Mg4Hg6Te5S3Se2 [C2] by r2SCAN => cell volume V 1205 Å³, number of atoms in the cell 40
orthorhombic Sr3PdAs4 (strontium palladium arsenide) [Immm, No. 71] by LDA => cell volume V (16 atoms) 414.1 Å³
rhombohedral intermetallic CuAgSn6 [R-3, No. 148] by HSE06 => unit-cell volume (hexagonal axes, 24 atoms) 591.0 Å³
orthorhombic Sn2Si3 (tin silicide) [Imm2, No. 44] by r2SCAN+rVV10 => conventional cell volume 506.8 Å³, number of formula units Z 4
tetragonal La2SbO2 [I4/mmm, No. 139] by PBEsol => cell volume V (Z = 2) 222.6 Å³, volume per atom 22.26 Å³
Sc2Bi2Sb2Se9 [Cm] by r2SCAN+D3(BJ) => cell volume 808.9 Å³, number of atoms in the cell 30, volume per atom 26.96 Å³
rhombohedral ordered Sn0.25Si0.75 [R3m, No. 160] by GFN1-xTB (tight binding) => unit cell volume (hexagonal axes) 289.5 Å³, number of atoms in the cell 12, volume per atom 24.12 Å³
MnAu5Ni6 [Pmm2] by MACE-MPA-0 (machine-learned potential) => volume of the unit cell 172.0 Å³, number of atoms in the cell 12
orthorhombic TlAgF2 (thallium silver fluoride) [Pmmn, No. 59] by r2SCAN => conventional cell volume 135.8 Å³, number of formula units Z 2
hexagonal Zr2CTe [P63/mmc, No. 194] by SevenNet-0 (machine-learned potential) => volume of the unit cell 147.9 Å³, number of formula units Z 2, volume per atom 18.48 Å³
orthorhombic SiC [Amm2, No. 38] by r2SCAN => unit cell volume 174.6 Å³, number of atoms in the cell 16
hexagonal Ba3Pd2Bi2S (barium palladium bismuth sulfide) [P63/mmc, No. 194] by r2SCAN => volume of the unit cell 517.0 Å³, number of formula units Z 2
monoclinic PdNb2Se5S [Cm, No. 8] by rVV10 => cell volume (Z = 2) 405.3 Å³, volume per atom 22.51 Å³
AlB2-type ThSi2 by r2SCAN => unit cell volume (Z = 1) 61.24 Å³
trigonal AgTlGeBr6 [P312, No. 149] by AM05 => volume of the unit cell (Z = 1) 298.6 Å³
Ba2BiNbO6 [P4/mmm] by PBEsol => unit cell volume (10 atoms) 155.7 Å³
rhombohedral intermetallic MgRh2Zn2Ga2 [R-3m, No. 166] by r2SCAN => conventional cell volume (hexagonal axes) 313.3 Å³, number of atoms in the cell 21
In2Al3As5 [R3m] by PBEsol => conventional cell volume (hexagonal axes) 748.1 Å³, number of formula units Z 3
monoclinic Zr6Al2GaC3 (zirconium aluminum gallium carbide) [C2/m, No. 12] by PBEsol => unit-cell volume 402.4 Å³, number of atoms in the cell 24, volume per atom 16.77 Å³
monoclinic Cu4ZrSnO6 (copper zirconium tin oxide) [Cm, No. 8] by MACE-MPA-0 (machine-learned potential) => volume of the conventional unit cell (24 atoms) 313.8 Å³
Hg24Zn7TcSe32 [I-42m] by r2SCAN+rVV10 => volume of the unit cell (128 atoms) 3498 Å³
Rb3AuO3 [C2/m] by PBE => unit cell volume 620.8 Å³, number of atoms in the cell 28
orthorhombic IrCo2GeSi2 [Amm2, No. 38] by PBEsol => cell volume 142.9 Å³, number of atoms in the cell 12
Li2AuAlSb2 [I-42d] by HSE06 => volume of the conventional unit cell (Z = 4) 522.7 Å³